DFT results

According to DFT-r2SCAN, Co2Ni2Ga (R-3m) has a quadrupole coupling size (Ni) of 9.15 MHz, a highest NQR line (Ni) of 4.57 MHz, a field gradient Vzz (Ga) of 1.09 ×10²¹ V/m², a field gradient's asymmetry (Ga) of 0.00, a quadrupole coupling size (Ga) of 4.52 MHz and a highest NQR line (Ga) of 2.26 MHz.
According to DFT-r2SCAN, La2Pd2In (P4/mbm) has a quadrupole coupling size (Pd) of 192 MHz, a highest NQR line (Pd) of 54.5 MHz, a field gradient Vzz (In) of 5.94 ×10²¹ V/m², a field gradient's asymmetry (In) of 0.00, a quadrupole coupling size (In) of 111 MHz and a highest NQR line (In) of 18.5 MHz.
According to r²SCAN+U, Ba3Mn2ScO9 (P63/mmc) has a quadrupole coupling size (Sc) of 4.30 MHz and a highest NQR line (Sc) of 0.921 MHz.
At the r²SCAN+rVV10 level, K₂LiGaBi₂ (Ibam, orthorhombic) shows a quadrupole coupling size (Li) of 0.058 MHz, a highest NQR line (Li) of 0.031 MHz, a field gradient Vzz (Ga) of 1.68 ×10²¹ V/m², a field gradient's asymmetry (Ga) of 0.32, a quadrupole coupling size (Ga) of 6.94 MHz and a highest NQR line (Ga) of 3.53 MHz.
According to DFT-r2SCAN, K₄Al₃Si₃O₁₂Cl (P4̄3n, cubic) has a quadrupole coupling size (O) of 4.12 MHz, a highest NQR line (O) of 1.23 MHz and a field gradient Vzz (Cl) of 0.00 ×10²¹ V/m².
At the DFT-r2SCAN level, Y2HfAlN (P4/mmm) shows a quadrupole coupling size (N) of 0.845 MHz and a highest NQR line (N) of 0.633 MHz.
According to DFT-r2SCAN, RbClO3 (R3m) has a quadrupole coupling size (Cl) of 57.0 MHz, a highest NQR line (Cl) of 28.5 MHz, a field gradient Vzz (O) of 18.7 ×10²¹ V/m², a field gradient's asymmetry (O) of 0.08, a quadrupole coupling size (O) of 11.6 MHz and a highest NQR line (O) of 3.47 MHz.
According to DFT-r2SCAN, BaCo2GeP (I4mm) has a quadrupole coupling size (Co) of 15.1 MHz, a highest NQR line (Co) of 3.15 MHz, a field gradient Vzz (Ge) of -2.18 ×10²¹ V/m², a field gradient's asymmetry (Ge) of 0.00, a quadrupole coupling size (Ge) of 10.3 MHz and a highest NQR line (Ge) of 1.72 MHz.
At the r²SCAN+rVV10 level, RbBeSbTe₃ (P2₁/m, monoclinic) shows a quadrupole coupling size (Be) of 0.131 MHz, a highest NQR line (Be) of 0.068 MHz, a field gradient Vzz (Sb) of 3.49 ×10²¹ V/m², a field gradient's asymmetry (Sb) of 0.96, a quadrupole coupling size (Sb) of 45.8 MHz and a highest NQR line (Sb) of 12.2 MHz.
At the DFT-r2SCAN level, Ba2Pt4ZnGe3 (P-4m2) shows a quadrupole coupling size (Zn) of 10.8 MHz and a highest NQR line (Zn) of 3.25 MHz.
At the DFT-r2SCAN level, Mn₃Pd₄Al (I4/mmm, tetragonal) shows a quadrupole coupling size (Al) of 1.24 MHz and a highest NQR line (Al) of 0.372 MHz.
According to DFT-r2SCAN, N₂H₉InP₂O₈ (Fdd2, orthorhombic) has a quadrupole coupling size (In) of 78.6 MHz, a highest NQR line (In) of 13.1 MHz, a field gradient Vzz (P) of 1.64 ×10²¹ V/m² and a field gradient's asymmetry (P) of 0.75.
At the DFT-r2SCAN level, ScVB₄ (P6/mmm, hexagonal) shows a quadrupole coupling size (V) of 1.05 MHz, a highest NQR line (V) of 0.225 MHz, a field gradient Vzz (B) of 0.32 ×10²¹ V/m², a field gradient's asymmetry (B) of 0.00, a quadrupole coupling size (B) of 0.317 MHz and a highest NQR line (B) of 0.158 MHz.
At the r²SCAN+rVV10 level, KSbTe₂S₆ (R3, rhombohedral) shows a quadrupole coupling size (Sb) of 143 MHz and a highest NQR line (Sb) of 43.0 MHz.
According to DFT-r2SCAN, Sc₃NiIr₂Sn₃ (P6̄2m, hexagonal) has a quadrupole coupling size (Ni) of 17.8 MHz, a highest NQR line (Ni) of 8.92 MHz, a field gradient Vzz (Sn) of 12.5 ×10²¹ V/m² and a field gradient's asymmetry (Sn) of 0.67.
According to DFT-r2SCAN, HfZr₂Pt (P4/mmm, tetragonal) has a quadrupole coupling size (Zr) of 7.87 MHz and a highest NQR line (Zr) of 2.36 MHz.
According to DFT-r2SCAN, LaScNi₂Ge₂ (P3̄m1, trigonal) has a quadrupole coupling size (Sc) of 9.74 MHz, a highest NQR line (Sc) of 2.09 MHz, a field gradient Vzz (Ni) of 3.97 ×10²¹ V/m², a field gradient's asymmetry (Ni) of 0.00, a quadrupole coupling size (Ni) of 15.5 MHz and a highest NQR line (Ni) of 7.77 MHz.
At the DFT-r2SCAN level, RuRh3Zn2 (P4/mmm) shows a quadrupole coupling size (Zn) of 3.01 MHz and a highest NQR line (Zn) of 0.903 MHz.
At the DFT-r2SCAN level, Sc₂ZnAl₃ (P6₃/mmc, hexagonal) shows a quadrupole coupling size (Zn) of 5.64 MHz, a highest NQR line (Zn) of 1.69 MHz, a field gradient Vzz (Al) of 0.74 ×10²¹ V/m², a field gradient's asymmetry (Al) of 0.98, a quadrupole coupling size (Al) of 2.61 MHz and a highest NQR line (Al) of 0.694 MHz.
According to r²SCAN+rVV10, C24H20Br2N2O4 (P-1) has a quadrupole coupling size (Br) of 545 MHz and a highest NQR line (Br) of 273 MHz.
At the r²SCAN+rVV10 level, C₄H₄N₂OS (P2₁/c, monoclinic) shows a quadrupole coupling size (S) of 31.3 MHz and a highest NQR line (S) of 17.6 MHz.
At the DFT-r2SCAN level, SrCa₁₄La (P4/mmm, tetragonal) shows a quadrupole coupling size (La) of 3.30 MHz and a highest NQR line (La) of 0.699 MHz.
At the r²SCAN+rVV10 level, CsRbCu₂ZrSe₄ (P2, monoclinic) shows a quadrupole coupling size (Rb) of 6.82 MHz, a highest NQR line (Rb) of 3.41 MHz, a field gradient Vzz (Zr) of 4.44 ×10²¹ V/m², a field gradient's asymmetry (Zr) of 0.02, a quadrupole coupling size (Zr) of 18.9 MHz and a highest NQR line (Zr) of 5.67 MHz.
At the DFT-r2SCAN level, ScInS₂ (R3̄m, rhombohedral) shows a quadrupole coupling size (In) of 57.2 MHz, a highest NQR line (In) of 9.53 MHz, a field gradient Vzz (S) of 1.49 ×10²¹ V/m², a field gradient's asymmetry (S) of 0.00, a quadrupole coupling size (S) of 2.50 MHz and a highest NQR line (S) of 1.25 MHz.
According to DFT-r2SCAN, Zr₃CoAl₃Ge₂ (P6̄2m, hexagonal) has a quadrupole coupling size (Co) of 1.63 MHz, a highest NQR line (Co) of 0.348 MHz, a field gradient Vzz (Al) of -2.24 ×10²¹ V/m², a field gradient's asymmetry (Al) of 0.28, a quadrupole coupling size (Al) of 7.94 MHz and a highest NQR line (Al) of 2.34 MHz.
According to DFT-r2SCAN, NaLiSeO₄ (I4̄, tetragonal) has a quadrupole coupling size (Li) of 0.064 MHz, a highest NQR line (Li) of 0.032 MHz, a field gradient Vzz (Se) of -0.71 ×10²¹ V/m², a field gradient's asymmetry (Se) of 0.00, a field gradient Vzz (O) of 17.0 ×10²¹ V/m² and a field gradient's asymmetry (O) of 0.05.
According to DFT-r2SCAN, CeTiGe (I4/mmm, tetragonal) has a quadrupole coupling size (Ge) of 2.09 MHz and a highest NQR line (Ge) of 0.348 MHz.
According to DFT-r2SCAN, Sc₂Pt₃Cu₂ (C2/m, monoclinic) has a quadrupole coupling size (Cu) of 16.0 MHz and a highest NQR line (Cu) of 9.15 MHz.
At the DFT-r2SCAN level, Pd8Zn2In (Immm) shows a quadrupole coupling size (In) of 40.8 MHz and a highest NQR line (In) of 6.70 MHz.
At the DFT-r2SCAN level, CaNi2GeN (Cmcm) shows a quadrupole coupling size (Ni) of 8.33 MHz, a highest NQR line (Ni) of 4.42 MHz, a field gradient Vzz (Ge) of 6.04 ×10²¹ V/m², a field gradient's asymmetry (Ge) of 0.41, a quadrupole coupling size (Ge) of 28.6 MHz and a highest NQR line (Ge) of 4.70 MHz.
According to DFT-r2SCAN, Sr₄CaMg₂ (R3̄m, rhombohedral) has a quadrupole coupling size (Mg) of 2.75 MHz and a highest NQR line (Mg) of 0.826 MHz.
At the r²SCAN+rVV10 level, C₇H₉LiO₉S (P1̄, triclinic) shows a quadrupole coupling size (S) of 2.04 MHz and a highest NQR line (S) of 1.03 MHz.